Compound, Symmetry, Theory, Result
BaLa2Sc2O7, P4_2/mnm, r2SCAN, La NQCC (absolute value) 46.9 MHz; highest NQR transition frequency for La 9.01 MHz; Sc-site V_zz 2.53 ×10²¹ V/m²; η of the EFG at Sc 0.34; Sc NQCC (absolute value) 13.5 MHz; highest NQR transition frequency for Sc 2.85 MHz
LaPtGe, I4_1md, r2SCAN, thermal pressure coefficient along the a axis at 300 K 3.0 MPa/K; temperature derivative of thermal pressure in the b direction at 300 K 3.0 MPa/K; thermal pressure slope ∂P_th/∂T along c at 300 K 3.0 MPa/K
KNaAgF6, C2, r2SCAN shifted to the HSE06 gap, calculated offset of the absorption onset above the band gap 0.03 eV; direct absorption edge (α = 10 μm⁻¹) 3.94 eV; α at 589 nm (direct transitions only) 0.00 per μm; photovoltaic efficiency limit of a 0.5 μm film from direct optical transitions 3.8 %
Rb2SrCaCl6, P21/c, r2SCAN+rVV10, hole mass 5° off the a-axis 12 m₀; effective mass of holes at 5° to the ab-plane normal 14 m₀; hole eff. mass (b direction) 16 m₀